First-principles data

Calculations on RbTlCdI4 (space group P21/m) with r2SCAN+rVV10 yield a centroid of the occupied Cd 4d PDOS (E_VBM = 0) of -7.66 eV, a number of 5p electrons per iodine atom in filled states of 5.5 and a centroid of the occupied I 5p PDOS (E_VBM = 0) of -1.13 eV. Calculations on AgScP2Se6 (space group P-31c) with r2SCAN+rVV10 yield a centroid of the occupied Se 4p PDOS (E_VBM = 0) of -2.65 eV.